DFT results

At the r²SCAN level, Y2Cu3AuAl4 (P-4m2) shows an interband ε2 (3 eV) of 10 and an interband ε2 (5 eV) of 8.2.
At the vdW-DF-cx level, 3R-Ta2CS2 shows an exfoliation energy of 25.4 meV/Å².
According to r²SCAN, AuAg2Mg3Sc2 (P-4m2, no. 115) has an absorption of a small sphere in water (400 to 700 nm) of 26 μm²/μm³ and an absorption of a small sphere in water (700 to 1350 nm) of 6.6 μm²/μm³.
According to r²SCAN+rVV10, TlIn2GaCl4 (P2/m) has a hole mass (along b) of 0.39 m_e, a hole mass (at 8° from the normal to the bc plane) of 0.40 m_e and a hole mass (at 8° from c) of 0.41 m_e.
At the r²SCAN level, the (110) surface of TaMn3 (Fm-3m) shows a surface energy of 1.89 J/m².
According to r²SCAN, La5Ni2Te (I4/mcm) has a width of hyperbolic range of 0.00 eV and a mean interband ε2 from 800 to 2500 nm of 43.
At the HSE06 level, In6AlAs6P (R3m) (-2% biaxial strain in the (0001) plane) shows a theoretical band gap of 0.79 eV.
According to r²SCAN + SOC, valence-band holes in LN-type SnZnO3 has a Seebeck coefficient at 300 K (doping 1e+18 per cm³) of 745 μV/K, a Seebeck coefficient at 300 K (doping 1e+19 per cm³) of 547 μV/K, a Seebeck coefficient at 300 K (doping 1e+20 per cm³) of 351 μV/K and a Seebeck coefficient at 300 K (doping 1e+21 per cm³) of 168 μV/K.
According to HSE06 + SOC, valence-band holes in In5S5Br (Pmn2_1, no. 31) has a Seebeck coefficient at 600 K (doping 1e+18 per cm³) of 582 μV/K, a Seebeck coefficient at 600 K (doping 1e+19 per cm³) of 384 μV/K, a Seebeck coefficient at 600 K (doping 1e+20 per cm³) of 191 μV/K and a Seebeck coefficient at 600 K (doping 1e+21 per cm³) of 38 μV/K.
According to PBEsol, Y2K2Se3S (Cm, no. 8) (remark: doubtful: it relaxed to a cell whose proportions differ from the given one's by over 8%) has a mean electronic relative permittivity of 5.435 and a long-wavelength refractive index (mean over directions) of 2.331.
At the r²SCAN level, crystalline HfZrN2 on amorphous HfSiO4 with 2 O/nm² between them (remark: a learned potential made the glass) shows a work function of the parted electrode of 4.381 eV and a unrelaxed work of separation of 2.984 J/m².
According to r²SCAN, Fe12Er2P7 (Pm, no. 6) has an elastic constant (C46) of -3.0 GPa.
According to r²SCAN+U, CuFe2F8·2H2O (C2/c, no. 15) has an energy above hull of 0.0 meV/atom and a density of 3.28 g/cm³.
At the r²SCAN+rVV10 level, aluminium diboride-type MgB2(10−11) covered by Co(0001) (remark: this method failed its lab check) shows a work of separation of 3.61 J/m², a work of adhesion (at most twice the metal's surface energy) of 3.61 J/m² and a contact angle of 65 degrees.
According to r²SCAN, GaAlBaSe4 (Ama2, no. 40) (+3% uniaxial deformation along [001]) (remark: without LO-TO splitting) has a highest zone-center phonon frequency of 382 cm⁻¹.
At the r²SCAN+U level, Np3RhK2O12 (P1, no. 1) shows an other spins edge below the valence band top of 0.18 eV and an other spins edge above the conduction band bottom of 1.16 eV.